GaAgBa [P4/nmm] by DFT (r2SCAN) -> phonon-limited resistivity at 300 K 72 μΩ cm
BiZr3N [Cmcm] by DFT (r2SCAN) -> elastic constant (C44) 49.5 GPa, elastic constant (C55) 79.0 GPa, elastic constant (C66) 95.2 GPa
AlTaPd2 [P4/mmm] by DFT (r2SCAN) -> plasma frequency 6.28 eV, rms Fermi velocity 6.53 ×10⁵ m/s, resistivity times mean free path 8.54 ×10⁻¹⁶ Ω m², lowest plasma frequency 5.64 eV, highest plasma frequency 6.57 eV, resistivity times mean free path along best axis 7.57 ×10⁻¹⁶ Ω m²
magnesium manganite (MgMn2O4) [Cc] by r²SCAN+U -> elastic constant (C46) -19.7 GPa
Au2Ag4Sr3 [C2/m] by DFT (r2SCAN) -> resistivity times mean free path along worst axis 28.2 ×10⁻¹⁶ Ω m²
Co4CeB [P6/mmm] by DFT (r2SCAN) -> states at the Fermi level per eV per atom of its element (Ce 5d) 0.52, states at the Fermi level per eV per atom of its element (Ce 4f) 1.17, states at the Fermi level per eV per atom of its element (Co 3d) 0.70, states at the Fermi level per eV per atom of its element (B 2p) 0.20
trinickel tetrasulfide (Ni3S4) [Fd-3m] by DFT (r2SCAN) -> permittivity at 633 nm (ε1) -5.4, permittivity at 633 nm (ε2) 18
CuBa2O3 [Immm], (101) slab, terminated by Ba over O by DFT (r2SCAN) (remark: The ionisation energy lies outside the usual range, so it may be wrong) -> moment within spheres of topmost atoms (Cu) 0.47 μB
Bi7Ta3O18 [P1], Co on Ta's site, site 1a at 0.19 0.84 0.19 by hybrid DFT (HSE06) -> transition level above valence band (-2/-3) 1.24 eV, transition level below conduction band (-2/-3) 2.43 eV
Fm-3m TiN(100) on Cmce Ga(001) by r²SCAN+rVV10 -> work of separation 1.09 J/m², shortest distance across 2.12 Å, contact potential -1.33 eV
VNbO5 [P4/n] by SCAN -> volume 13 Å³ per atom
a-La0.7Sc0.3O1.09N0.27 in contact with 4H-SiC by r²SCAN with hybrid band edges (remark: a learned potential made the glass) -> hole barrier 0.561 eV
Mg2Ba2Sb3 [C2/m], hole carriers by r²SCAN+SOC (remark: The undoped crystal's own electrons and holes change the coefficient by 10 μV/K or more up to 10¹⁸ per cm³ at 600 K and up to 10¹⁹ at 900 K, and the second set's often at heavier doping and lower temperature too. Those values hang on the gap, and on giving electrons and holes the same relaxation time. r2SCAN usually makes a gap too narrow. HSE06 gives these bands a gap of 0.68 eV) -> Seebeck coefficient at 900 K (doping 1e+18 per cm³) 66 μV/K, Seebeck coefficient at 900 K (doping 1e+19 per cm³) 204 μV/K, Seebeck coefficient at 900 K (doping 1e+20 per cm³) 198 μV/K, Seebeck coefficient at 900 K (doping 1e+21 per cm³) 32 μV/K
Sn6Fe4Mg [I-42m] by optB88-vdW -> computed band gap 0.0 eV
CdHf2C [Cmcm] by DFT (r2SCAN) -> density 11.76 g/cm³, mean distance to the nearest neighbour 2.378 Å, lattice constant a 3.263 Å, lattice constant b 18.14 Å, lattice constant c 4.596 Å, mean distance from the Cd site to its 2 nearest neighbours 2.797 Å
orthorhombic BaCO3(001) on a hexagonal GaN(10-10) substrate by r²SCAN+rVV10 with HSE06 band edges -> valence offset (film less substrate) -1.35 eV, conduction offset (film less substrate) 1.71 eV
NiTe5 [Cmmm] by hybrid DFT (HSE06) -> computed band gap 0.0 eV
Be2Mo2Ta [P4/mbm], (210) slab by DFT (r2SCAN) -> work function 4.4 eV
Ba2GaGeN [P21/m] by r²SCAN+SOC (remark: The undoped crystal's own electrons and holes change the coefficient by 10 μV/K or more up to 10¹⁹ per cm³ at 300 K, up to 10²⁰ at 600 K and up to 10²⁰ at 900 K, and the second set's often at heavier doping and lower temperature too. Those values hang on the gap, and on giving electrons and holes the same relaxation time. r2SCAN usually makes a gap too narrow. HSE06 gives these bands a gap of 0.37 eV) -> undoped carriers of each sign (300 K) 2.6e+18 per cm³, undoped carriers of each sign (600 K) 2.1e+19 per cm³, undoped carriers of each sign (900 K) 5.5e+19 per cm³
amorphous Ta0.59Hf0.29Al0.12O2.235 by r²SCAN+rVV10 (remark: a learned potential made the glass) -> density 7.762 g/cm³, Young's modulus 110.913 GPa, mean coordination of the cations 5.753, mean bond length 2.001 Å, formation energy -3.219 eV/atom
Ge8Se7S [P-1] by r²SCAN+rVV10 -> bulk modulus 29 GPa
ordered Mg0.5Zn0.5F2 [Pnc2] by DFT (r2SCAN) (remark: signs depend on the cell's orientation) -> second-harmonic coefficient (d33) -0.10 pm/V, second-harmonic coefficient (d32) 0.07 pm/V, second-harmonic coefficient (d31) -0.05 pm/V
Y3As2S [Immm] by DFT (r2SCAN) -> electrons per atom (filled shells, Y 4d) 2.0, electrons per atom (filled shells, As 4s) 1.5, band centre from the Fermi level (filled shells, As 4s) -11.33 eV, electrons per atom (filled shells, As 4p) 4.0, band centre from the Fermi level (filled shells, As 4p) -3.21 eV, electrons per atom (filled shells, S 3p) 4.7
FeMoTa4 [P4/mmm], (100) slab, terminated by half a plane of Ta2Mo over Ta2Fe by DFT (r2SCAN) -> moment within spheres of topmost atoms (Fe) 1.55 μB
Sr3BiN [Pm-3m], N vacancy, in the growth that favours it most by r²SCAN+rVV10 with HSE06 band edges (remark: further charges may be stable) -> formation energy with Fermi level in mid gap -0.74 eV
Cs4HClBr2 [P2/m], S_Cl, sublattice concentration 1/4 by DFT-PBEsol -> substitution energy 3.3 eV
AgPd3Sr2 [P6_3/mmc] by DFT (r2SCAN) -> states at the Fermi level 0.36 per eV per atom
Pb0.75Sn0.25O [P4/nmm], disordered solid solution by hybrid DFT (HSE06) -> computed band gap with spin-orbit coupling 1.19 eV, least direct gap at the points calculated 2.78 eV
orthorhombic ScSi(010)/cubic Cu3NbS4(110) interface by r²SCAN+rVV10 with HSE06 band edges (remark: this method failed a lab check: a barrier's change between two metals on one substrate) -> electron barrier 0.94 eV, hole barrier 1.64 eV
ordered Cu2Ga0.5Al0.5 [C2/m] by DFT (r2SCAN) -> reflectance (450 nm) 59 %, reflectance (550 nm) 65 %, reflectance (633 nm) 67 %, reflectance (650 nm) 68 %
C12H36Br8N6O2Pd3 [P-1] by r²SCAN+rVV10 -> mean Bader basin volume (N) 11.6 Å³, mean Bader basin volume (H) 4.5 Å³, mean Bader basin volume (Pd) 20.6 Å³, mean Bader basin volume (C) 7.3 Å³, mean Bader basin volume (O) 17.2 Å³, mean Bader basin volume (Br) 36.3 Å³
MnHf2B2 [P4/mbm] by DFT (r2SCAN) -> states at Fermi level with spin-orbit coupling 0.29 per eV per atom, cohesive energy with spin-orbit coupling 6.17 eV/atom